r2SCAN predicts that Pt2InSe3 (space group P-3m1) (remark: metallic, and in good metals electrons carry most of the heat) has a B/G of 1.89, a longitudinal acoustic velocity of 3.05 km s⁻¹, a S-wave velocity V_S of 1.70 km s⁻¹, an average sound velocity of 1.89 km s⁻¹, a Θ_D of 202 K and a κ_min of 0.46 W m⁻¹ K⁻¹. HSE06 gives SrP3 (space group C2/m) a calculated smallest valence-to-conduction band gap at the same k-point of 1.527 eV. r2SCAN+rVV10 predicts that RbPbTbCl6 (space group P-31c) (remark: 4f levels left out) has a calculated E_g (direct) of 5.12 eV. r2SCAN+rVV10 with HSE06 band edges predicts that 1L-CH/1L-PtSeTe has a CBO (CH − PtSeTe) of 2.58 eV. r2SCAN predicts that Sr5Ru2N6 (space group C2/c) has a zz component of the Ru electric-field-gradient tensor in its principal axis system of -5.40 ×10²¹ V/m², an asymmetry parameter of the electric field gradient at Ru of 0.92, an absolute value of eQV_zz/h at the ruthenium nucleus of 60.0 MHz and a highest nuclear quadrupole resonance frequency of ruthenium of 16.1 MHz. r2SCAN predicts that PtSO4 (space group I-4) has a lowest Γ-point phonon frequency excluding acoustic modes (imaginary reported as negative) of 172.1 1/cm, a lattice thermal conductivity at 300 K, averaged over x, y and z of 22.96 W m⁻¹ K⁻¹, a basal-plane (⊥ c) lattice thermal conductivity at T = 300 K of 31.24 W m⁻¹ K⁻¹ and a directionally averaged lattice thermal conductivity at 300 K without isotope scattering of 23.07 W m⁻¹ K⁻¹. r2SCAN predicts that Sc2HfInC (space group P4/mmm) has a real dielectric function ε_1(633 nm) of 15 and an absorptive part ε_2 of the complex permittivity for 633 nm light of 18. r2SCAN+rVV10 gives CuMoTe2S6 (space group P2) a ΔE_f of -0.18 eV atom⁻¹. r2SCAN gives TaNiPd2 (space group I4/mmm) a mean Bader charge on tantalum atoms of 1.51 e, a mean Bader charge on nickel atoms of -0.27 e and a mean Bader charge on palladium atoms of -0.62 e. r2SCAN predicts that Sb-121 Moessbauer spectrometry of NaRa4Sb3O12 (space group Im-3m) has a Sb isomer shift relative to InSb of 6.59 mm/s, a Sb Mössbauer quadrupole coupling constant e²qQ of 14.59 mm/s, a zz component of the Sb electric-field-gradient tensor in its principal axis system of -33.3 ×10²¹ V/m² and an asymmetry parameter of the electric field gradient at Sb of 0.00. r2SCAN gives La2AgIn2 (space group C2/m) a zz component of the Ag electric-field-gradient tensor in its principal axis system of 6.46 ×10²¹ V/m² and an asymmetry parameter of the electric field gradient at Ag of 0.18. r2SCAN predicts that CaLa2Au2 (space group P4/mbm) has an average QTAIM atomic volume of Ca of 19.8 Å3, an average QTAIM atomic volume of La of 25.9 Å3 and an average QTAIM atomic volume of Au of 36.0 Å3.